1. Li$_{3}$Y$_{2}$TiS$_{6}$ [No. 12]: r2SCAN net magnetic moment μ 0.0 μB/atom
2. K2Zr3Cl9 [C2/m]: r2SCAN+rVV10 net magnetic moment μ 0.1 μB/atom
3. Sr2AlOsO6 [Fm-3m]: r2SCAN largest spin magnetic moment in an atom-centered sphere 1.29 μ_B
4. Hf$_{2}$N$_{2}$Se [No. 194], point defect $\mathrm{Hf_{i}}$, defect formation energy minimized over growth conditions: r2SCAN with HSE06 band edges (remark: further charges may be stable) E$_{f}$(q = +4, E$_{F}$ = E$_{VBM}$) 1.41 eV, E$_{f}$(q = +3, E$_{F}$ = E$_{VBM}$) 1.98 eV, E$_{f}$(q = +2, E$_{F}$ = E$_{VBM}$) 2.89 eV
5. Li2PO2N [Cmc21], at 600 K: r2SCAN ω at 50% κ$_{ph}$ accumulation (100 nm grains) 128 1/cm, ω at 90% κ$_{ph}$ accumulation (100 nm grains) 409 1/cm
6. orthorhombic HgAgAsO4 [Cmcm, #63]: r2SCAN crystallographic density D$_{x}$ 7.51 g cm⁻³, decomposition energy ΔE$_{d}$ (compound minus competing phases) 33 meV/atom, atomisation energy per atom 3.35 eV per atom
7. Sc$_{2}$Ir$_{3}$Al$_{9}$ [No. 63]: r2SCAN orbital-resolved DOS at E$_{F}$ for Sc 3d (eV⁻¹ per Sc atom) 0.72, orbital-resolved DOS at E$_{F}$ for Ir 5d (eV⁻¹ per Ir atom) 0.27, orbital-resolved DOS at E$_{F}$ for Al 3p (eV⁻¹ per Al atom) 0.21
8. TiPdCu$_{2}$ [No. 59]: r2SCAN shortest Cu–Cu distance 2.57 angstrom, NN Ti–Pd separation 2.60 angstrom
9. Fe$_{5}$Co$_{2}$Ni$_{5}$ [No. 12]: optPBE-vdW DOS near E$_{F}$ (about ±0.4 eV) 1.001 states/eV per atom, spin polarization near the Fermi level -43.99 %, largest local magnetic moment (spin contribution) 2.601 μ_B
10. YbPd$_{2}$Si$_{2}$ [No. 139], in the YbNi$_{2}$Si$_{2}$ lattice: PBEsol (remark: 4f levels left out) calculated E$_{gap}$ 0.0 eV [measured: unstrained YbPd2Si2 (ThCr2Si2 type, I4/mmm): band gap 0 eV (a metal, no gap)]
11. Pd$_{2}$Al [No. 62]: vdW-DF2 volume 16 Å³ per atom
12. GaGe [Cm]: HSE06 volume 21 Å³ per atom
13. SrRhC$_{2}$ [No. 76]: r2SCAN volume 15 Å³ per atom
14. Ti$_{4}$Al$_{2}$CN [No. 164]: r2SCAN imaginary part of the interband dielectric function at 3 eV 14, imaginary part of the interband dielectric function at 5 eV 15
15. B2 PdAl, point defect $\mathrm{Sb_{Pd}}$, 1 out of 16: HSE06 (remark: doubtful) energy of substitution 3.6 eV
16. Ag$_{2}$Ga$_{2}$S$_{3}$Te [No. 5], +1.5% biaxial strain parallel to (010), zero out-of-plane strain: PET-OMat-S (machine-learned potential) lowest q = 0 optical phonon frequency ν$_{opt}$ (minus sign if imaginary) 34.27 1/cm